compound, symmetry, method, result
orthorhombic Ga2Al3N5, "Imm2, no. 44", r2SCAN, unit-cell volume 216.2 Å³; number of formula units Z 2; volume per atom 10.81 Å³
Ga4SbN3, P63mc, PBEsol, cell volume 237.9 Å³; number of formula units Z 2; volume per atom 14.87 Å³
trigonal SnZrSSe3, "P3m1, no. 156", r2SCAN+D3(BJ), unit-cell volume (Z = 1) 150.0 Å³
rhombohedral GeSbTe3, "R-3, no. 148", HSE06+D3, volume of the conventional unit cell (hexagonal axes) 908.1 Å³; number of atoms in the cell 30
monoclinic Rb2AuCuSe2, "C2/m, no. 12", r2SCAN, unit cell volume (12 atoms) 412.2 Å³
orthorhombic MgHg2Hf3Ti3Ag3, "Cmm2, no. 35", PET-OMat-S (machine-learned potential), volume of the conventional unit cell 468.1 Å³; number of formula units Z 2; volume per atom 19.50 Å³
trigonal Sn(NO3)2, "P-3m1, no. 164", r2SCAN+rVV10, cell volume (Z = 1) 117.1 Å³; volume per atom 13.01 Å³
monoclinic MgCd2SeSTe, "Cm, no. 8", PBEsol, unit cell volume 338.4 Å³; number of formula units Z 2
rhombohedral NaBaH3, "R-3c, no. 167", r2SCAN, unit cell volume (hexagonal axes) 474.9 Å³; number of atoms in the cell 30
Ni3Si2, Cmcm, r2SCAN, volume of the unit cell (80 atoms) 889.6 Å³; volume per atom 11.12 Å³
monoclinic HfSnO4, "C2/m, no. 12", PBE, volume of the conventional unit cell (Z = 4) 342.7 Å³; volume per atom 14.28 Å³
tetragonal Nd2Pd2Pb, "P4/mbm, no. 127", r2SCAN, cell volume 241.5 Å³; number of atoms in the cell 10; volume per atom 24.15 Å³
hexagonal BaCaP2, "P-6m2, no. 187", PBEsol, unit cell volume 112.0 Å³; number of formula units Z 1
orthorhombic Yb2FeC4, "Ibam, no. 72", r2SCAN, cell volume (Z = 4) 360.4 Å³; volume per atom 12.87 Å³
ZnGa2SiAs4, I-42m, r2SCAN, cell volume V (16 atoms) 353.6 Å³
hexagonal ScZrN, "P-6m2, no. 187", rev-vdW-DF2, volume of the unit cell (6 atoms) 94.68 Å³
hexagonal CePdAs, "P6_3/mmc, no. 194", HSE06, volume of the unit cell (6 atoms) 130.4 Å³
cubic ErRh2In, "Fm-3m, no. 225", PBE, volume of the unit cell (Z = 4) 288.5 Å³; volume per atom 18.03 Å³
orthorhombic Cs2KAuGe4, "Pmmn, no. 59", r2SCAN, volume of the conventional unit cell (Z = 2) 561.9 Å³; volume per atom 35.12 Å³
CdSe, P4/nmm, MACE-MPA-0+D3(BJ) (machine-learned potential), unit-cell volume 104.3 Å³; number of atoms in the cell 4
tetragonal CoNi8, "I4/mmm, no. 139", vdW-DF2, volume of the unit cell 211.2 Å³; number of formula units Z 2; volume per atom 11.73 Å³
cubic Ti7Te, "Fm-3m, no. 225", r2SCAN, volume of the conventional unit cell (32 atoms) 557.8 Å³
PrPt2, Fd-3m, B3LYP, cell volume 494.4 Å³; number of atoms in the cell 24
MnWI5, C2/m, r2SCAN+U+rVV10, cell volume V (Z = 4) 1066 Å³; volume per atom 38.07 Å³
rhombohedral MnGa, "R-3m, no. 166", r2SCAN, "unit cell volume (hexagonal axes, Z = 39) 1136 Å³"
AlSb, -, rSCAN, cell volume (8 atoms) 236.3 Å³; volume per atom 29.54 Å³
CsMgSb, P63/mmc, r2SCAN+rVV10, conventional cell volume 241.7 Å³; number of formula units Z 2; volume per atom 40.29 Å³
K2O2, Cmce, r2SCAN, cell volume (Z = 4) 300.6 Å³
inverse perovskite Sc3AlN, -, r2SCAN+rVV10, volume of the unit cell (5 atoms) 84.90 Å³
orthorhombic ReRhPt, "Pnma, no. 62", r2SCAN, cell volume V (Z = 4) 172.1 Å³
bct Sn, "I4/mmm, no. 139", PBE+D3, conventional cell volume (2 atoms) 55.68 Å³; volume per atom 27.84 Å³
InSeO3F, P-1, PBEsol, unit cell volume (Z = 2) 170.1 Å³